DFT results

compound, symmetry, case, method, remark, result, measured
Cu2SiSeS2, Imm2, -, r²SCAN, signs depend on the cell's orientation, piezoelectric coefficient d15 2.3 pC/N; piezoelectric coefficient d24 0.2 pC/N; piezoelectric coefficient d31 0.7 pC/N; piezoelectric coefficient d32 0.1 pC/N; piezoelectric coefficient d33 -0.9 pC/N, -
CoMnSi4, P4/mmm, on the lattice of MnOsSi4, r²SCAN, -, lowest Γ-point phonon frequency excluding acoustic modes (imaginary reported as negative) 115.5 cm⁻¹, -
InAsS4, I-4, n-type carriers, HSE06 with spin–orbit coupling, -, maximum power factor divided by relaxation time at 600 K with a Seebeck coefficient magnitude of at least 100 μV/K 9.7 ×10¹⁰ W/(m K² s), -
Al2MgO4 spinel, Fd-3m, -, r²SCAN, -, shear modulus G 107 GPa; elastic modulus 272 GPa, "shear modulus 107 GPa (cubic, 293 K, polycrystal average from single-crystal data), Young's modulus 238 GPa (spinel, ceramic, 5% porosity)"
a-Al25Hf12.5O62.5 (at.%), -, "Rh_Al defect, mean over sites", HSE06, this method failed its lab check; a learned potential made the glass, transition level ε(0/+) measured from the VBM 1.50 eV; transition level ε(0/+) measured down from the CBM 4.23 eV; transition level ε(-/0) measured from the VBM 2.95 eV; transition level ε(-/0) measured down from the CBM 2.78 eV; transition level ε(2-/-) measured from the VBM 4.20 eV; transition level ε(2-/-) measured down from the CBM 1.53 eV, -
CuY2B2, Cmmm, -, r²SCAN, -, 450 nm reflectance 41 %; 550 nm reflectance 35 %; 633 nm reflectance 35 %; 650 nm reflectance 36 %, -
La3N2, P-3m1, -, r²SCAN+rVV10, -, logarithmic volume derivative of the magnetic moment -0.12; bulk modulus 61.8 GPa, -
Ta8CN7, Fm-3m, -, r²SCAN, -, mean Bader charge on tantalum atoms 1.95 e; mean Bader charge on carbon atoms -2.17 e; mean Bader charge on nitrogen atoms -1.92 e, -
Pt2Ga, P63/mmc, -, r²SCAN+SOC, -, density of electronic states g(E) within roughly 0.2 eV on either side of the Fermi level 0.291 states/eV per atom, -
α-quartz SiO2, -, (Hf_Si + V_O) complex, HSE06, -, metastable transition level ε(0/+) measured from the VBM 2.52 eV; metastable transition level ε(0/+) measured down from the CBM 5.26 eV, -
Mg2SrS3, P-3m1, at 600 K, r²SCAN, -, a-axis κph within one 100 nm crystallite 1.8 W m-1 K-1; lattice thermal conductivity along the b axis within a single 100 nm grain 1.8 W m-1 K-1; grain-interior phonon thermal conductivity parallel to c at 100 nm grain size 1.3 W m-1 K-1, -
maricite-type VMgAgO4, -, "Ag_Mg defect, in equilibrium with the phases into which the crystal would decompose", r²SCAN with HSE06 band edges, -, E_form at the VBM (q = 0) 0.55 eV; E_form at the VBM (q = -1) 1.82 eV, -
Zr2SrN3, Immm, -, r²SCAN, -, "intraband plasma frequency 3.08 eV; vF,rms 3.94 ×10⁵ m/s; ρλ 23.5 ×10⁻¹⁶ Ω m²; minimum plasma energy ħω_p 2.55 eV; largest principal plasma frequency 3.41 eV; electrical resistivity times electron mean free path (ρ·λ) for transport along the best axis 18.2 ×10⁻¹⁶ Ω m²", -
CaAt2, P-3m1, -, r²SCAN shifted to the HSE06 gap with spin–orbit coupling, -, long-wavelength index of refraction 2.15; clamped-ion dielectric permittivity ε(∞) 4.62; refractive index at 589 nm 2.28; optical birefringence (λ → ∞) 0.024; birefringence at 589 nm 0.037; Abbe number (νd) 11, -
ZnPt2Rh, Cmmm, -, BEEF-vdW, -, density of electronic states g(E) within roughly 0.4 eV on either side of the Fermi level 0.776 states/eV per atom, -
pyroxene-type FeGeO3, -, -, r²SCAN+U, -, crystal density 5.11 g/cm³; energy above the convex hull of competing phases 8 meV per atom, -